Simulation summary

* Ca-Pd-Al compound CaPdAl4 (space group Cmcm, #63): DFT (r2SCAN) width of hyperbolic range 0.00 eV, mean interband ε2 from 800 to 2500 nm 39
* Mg-Zn-Al compound MgZnAl4 (space group Pmmm, #47): DFT (r2SCAN) width of hyperbolic range 0.00 eV, mean interband ε2 from 800 to 2500 nm 59
* Ba-Ag-Ga compound BaAg2Ga3 (space group Cmcm, #63): DFT (r2SCAN) width of hyperbolic range 0.00 eV, mean interband ε2 from 800 to 2500 nm 39
* Au4ZnGa2 (space group R-3m): DFT (r2SCAN) width of hyperbolic range 0.00 eV, mean interband ε2 from 800 to 2500 nm 42